Simulation summary

Q: What does DFT-r2SCAN give for Ba5(BO3)3(CN) [C2221, #20]?
A: The highest lattice vibrational frequency is 2120 cm⁻¹, the ⟨ωph⟩ is 419 cm⁻¹, the ΘD from the first moment of the phonon DOS is 804 K, the maximum phonon gap width Δω_max is 797 cm⁻¹, the zero-point vibrational energy (ZPVE) is 77.9 meV atom⁻¹ and the cV(298 K) is 0.389 J/(g K).

Q: What does r²SCAN with HSE06 band edges give for Er incorporated on the Ca sublattice in Ca5(BO3)3F [Cm, #8] (site 4b at 0.11 0.38 0.29)?
A: The number of unpaired non-4f electrons (q = +1) is 0.00, the number of unpaired non-4f electrons (q = 0) is 1 and the number of unpaired non-4f electrons (q = -1) is 0.00.

Q: What does DFT-r2SCAN give for CaScAlSiO6 [C2, #5] (at 600 K)?
A: The lattice thermal conductivity κL is 3.4 W m-1 K-1, the lattice thermal conductivity without isotope scattering is 3.4 W m-1 K-1, the lattice thermal conductivity at a grain size of 100 nm is 3.0 W m-1 K-1, the lattice component of thermal diffusivity is 1.1 mm²/s, the volumetric specific heat at constant volume is 3.15 MJ/(m³ K) and the heat-capacity-weighted anharmonic linewidth-to-frequency ratio in percent is 3.2.

Task: estimate the DFT-r2SCAN result for ZrNb3C4 [R-3m].
Answer: mean Zr Bader volume 11.1 Å3, mean Nb Bader volume 11.0 Å3 and mean C Bader volume 12.3 Å3

Task: estimate the DFT-HSE06 result for K2UI5 (potassium uranium iodide) [Pnma, #62].
Answer: calculated minimum direct band gap 2.89 eV

Task: estimate the r²SCAN with HSE06 band edges result for a native As interstitial in Ga4As3P [P-43m, #215] (in the growth that favours it most).
Answer: defect formation energy ΔHD,q (q = +3, EF = EV) 3.32 eV, defect formation energy ΔHD,q (q = +2, EF = EV) 3.34 eV, defect formation energy ΔHD,q (q = +1, EF = EV) 3.06 eV and defect formation energy ΔHD,q (q = 0, EF = EV) 3.76 eV

Task: estimate the r²SCAN+rVV10 result for Tl3PaSb3S8 [R-3m, #166].
Answer: abs(m_spin) on Pa (SOC) 0.67 μB

Q: What does DFT-r2SCAN give for Mg2Ag7InSb2 (magnesium silver indium antimonide) [Cmmm, #65]?
A: The Mg–Ag nearest-neighbor distance is 2.84 Å, the smallest silver–silver separation d_min is 2.85 Å, the Ag–Sb nearest-neighbor distance is 2.91 Å and the Ag–In nearest-neighbor distance is 2.96 Å.

Q: What does r²SCAN with spin–orbit coupling give for K5HBr4 [I4/mmm, #139]?
A: The VB spin splitting is 0.00 meV, the k-linear spin-splitting coefficient of the valence band is 0.00 eV Å, the spin-splitting energy ΔE (CB) is 0.00 meV and the conduction-band spin-splitting coefficient α is 0.00 eV Å.

Task: estimate the DFT-r2SCAN result for HfAu4In [C2/m].
Answer: principal component of the electric field gradient at the hafnium site 13.7 ×10²¹ V/m², magnitude of the Hf quadrupole coupling constant 1116 MHz, highest NQR transition frequency for Hf 239 MHz, principal component of the electric field gradient at the indium site -8.23 ×10²¹ V/m² and ηQ(In) 0.98

Q: What does DFT-r2SCAN give for Pr3SbO7 [Cmcm, #63]?
A: The Sb–O nearest-neighbor distance is 1.98 Å and the Pr–O nearest-neighbor distance is 2.33 Å.

Q: What does DFT (LDA) give for hexagonal La2O3 [P-3m1, #164] (+2% biaxial strain in the (11-20) plane, other dimensions held)?
A: The calculated Eg^dir is 3.845 eV.
Experiment gives La2O3 (C-form, Ia-3) an optical gap of 5.6 eV (film, onset of strong absorption, UV absorption edge).

Task: estimate the DFT-r2SCAN result for PdGaGe (palladium gallium germanide) [F-43m, #216].
Answer: Im ε_inter at ħω = 3 eV 14 and Im ε_inter at ħω = 5 eV 5.3

Task: estimate the r²SCAN+U+rVV10 result for CsMn2Br6 (cesium manganese bromide) [C2/m, #12].
Answer: electron density-of-states effective mass 4.7 m_0, Nc at room temperature 2.5e+20 cm^-3, energy separation to the next conduction band of the same spin 4.45 eV, energy of the opposite-spin conduction band minimum above the CBM 3.47 eV, hole eff. mass 5.7 m_0 and effective hole mass for density of states calculations 7.0 m_0

Q: What does DFT-r2SCAN give for intermetallic CeBe13 [Fm-3c, #226]?
A: The calculated density is 3.12 g/cm3.
When it is measured, the density is 3.041 g/cm³ (X-ray density).

Task: estimate the r²SCAN+rVV10 result for C12H22O6Zn [P-1, #2].
Answer: mean Zn Bader volume 8.7 Å3, mean H Bader volume 6.2 Å3, mean C Bader volume 9.5 Å3 and mean O Bader volume 14.8 Å3